tetragonal Ga1 La1 Zr1 [P4/nmm, No. 129] by DFT (r2SCAN) → La 5d orbital occupancy per atom 2.2, occupied La 5d band centre relative to EF -1.26 eV, La 4f orbital occupancy per atom 0.1, occupied La 4f band centre relative to EF -0.88 eV, Zr 4d orbital occupancy per atom 3.0, occupied Zr 4d band centre relative to EF -1.27 eV
orthorhombic Au1 Cu1 La3 [Cmcm, No. 63] by DFT (r2SCAN) → Au 5d orbital occupancy per atom 9.5, occupied Au 5d band centre relative to EF -4.98 eV
monoclinic KClO3 [P21/m] by DFT (r2SCAN) → K 3p orbital occupancy per atom 6.0, occupied K 3p band center relative to the valence band maximum -10.86 eV, Cl 3p orbital occupancy per atom 2.4, occupied Cl 3p band center relative to the valence band maximum -6.62 eV, O 2p orbital occupancy per atom 4.8, occupied O 2p band center relative to the valence band maximum -2.55 eV
triclinic Ag3 Cl1 F3 [P-1, No. 2] by DFT (r2SCAN) → Ag 4d orbital occupancy per atom 9.7, occupied Ag 4d band center relative to the valence band maximum -1.99 eV, Cl 3p orbital occupancy per atom 5.5, occupied Cl 3p band center relative to the valence band maximum -3.39 eV, F 2p orbital occupancy per atom 5.7, occupied F 2p band center relative to the valence band maximum -3.81 eV